First-principles data

crystal  space group  functional  lightness in the CIE L*a*b* color space  a* coordinate in CIELAB color space  yellowness (b*)  C* (CIELAB color)
hexagonal SrMo$_6$Te$_6$  P-6  r2SCAN+rVV10  71  1  -4  5